Computed values

- CaAg2IrF8 (space group P2/m), (001) surface, ending in half a plane of Ag over F: DFT-r2SCAN μ_loc (topmost Ir atoms) 0.47 μ_B
- monoclinic BaVAs2O8 (space group P2_1/c, monoclinic), (010) facet, outermost layer O, subsurface O, As and O: r2SCAN+U μ_loc (topmost V atoms) 0.68 μ_B
- rhombohedral Zn2FeAl3O8 (space group R-3m, rhombohedral), (01-12) facet, outermost layer half a plane of Al2O4, subsurface Zn: r2SCAN+U μ_loc (topmost Fe atoms) 3.88 μ_B
- orthorhombic ZnInCrS4 (space group Imma, orthorhombic), (110) facet, outermost layer half a plane of Zn, subsurface S: DFT-r2SCAN μ_loc (topmost Cr atoms) 2.70 μ_B